| compound | space group | system | method | remark | result |
|---|---|---|---|---|---|
| MgF2(101) (P42/mnm) deposited on WSe2(0001) (P63/mmc) | - | - | r²SCAN+rVV10 | - | W_sep 0.284 J/m^2; shortest film–substrate distance 3.07 Å; interface dipole 0.260 eV |
| A-site-ordered quadruple perovskite PbHg3Ti4O12 | Im-3 | - | r²SCAN+rVV10 | with spin-orbit coupling | formation energy ΔEcp relative to the most competing phases 42 meV/atom |
| Sr2RhHfO6 | C2/m | - | r²SCAN | - | ΔHf -2.75 eV/atom |
| Cs2Ag2TiTe4 | P42/mcm | - | r²SCAN+rVV10 | - | total magnetic moment per atom 0.00 μB/atom |
| Ti2Zn2Al | Cmmm | - | r²SCAN | - | volume-normalised absorption cross-section of a small spherical particle in water over 400–700 nm 17 μm²/μm³; volume-normalised absorption cross-section of a small spherical particle in water over 700–1350 nm 5.2 μm²/μm³ |
| monoclinic LiLaIn2Cl6 | C2/m | - | r²SCAN+rVV10 | - | energy above the convex hull 77 meV/atom; atomization energy per atom 3.80 eV/atom; density 3.52 g/cm3 |
| rhombohedral VIn3O6 | R3 | FM spin arrangement | HSE | - | largest atomic spin magnetic moment 1.846 μB |
| Cs2CaMnBr6 | P-3m1 | - | r²SCAN+U+rVV10 | - | calculated Eg 3.91 eV |
| TiFe4P2 | P42/mnm | - | r²SCAN | - | magnetic ordering (Curie) temperature 691 K; magnetic ordering temperature in the mean-field approximation 1310 K; ΘCW 1310 K; bandwidth of the spin-wave dispersion 562 meV |
| monoclinic YAg(SO4)2 | P21/m | - | r²SCAN | - | B/G ratio 3.29; longitudinal wave velocity 4.04 km s⁻¹; transverse speed of sound 1.88 km s⁻¹; average sound velocity 2.12 km s⁻¹; Debye temperature θD 266 K; minimum lattice thermal conductivity κ_min 0.77 W/mK |
| monoclinic KLiCeS3 | P21/m | - | HSE | - | calculated smallest direct gap 2.38 eV; calculated band gap in the presence of spin-orbit coupling 2.15 eV |
| RhPtCuSn | F-43m | - | r²SCAN | - | mean atomic volume 15.1 Å^3/atom |
| UFeGa5 | P4/mmm | (001) surface, ending in half a plane of Fe over 2 Ga | r²SCAN | - | isotropic part of the surface stress tensor (positive for tension) 0.2 N/m |
| orthorhombic Ti3O | Cmmm | - | r²SCAN | - | ΔHf -1.53 eV/atom |
| trigonal SnPbSi | P3m1 | - | SevenNet-l3i5 (machine-learned potential) | doubtful: it relaxed to a cell whose proportions differ from the given one's by over 8% | C44 8.91 GPa; Poisson's ratio (Hill) 0.373; longitudinal sound velocity vl (polycrystalline) 2.994 km s⁻¹; vt (polycrystal) 1.346 km s⁻¹; θD from elastic constants 140.5 K |
| hexagonal Sc3CoAl3Ge2 | P-62m | - | LDA | - | DOS within ~0.2 eV of EF 0.341 states/eV per atom |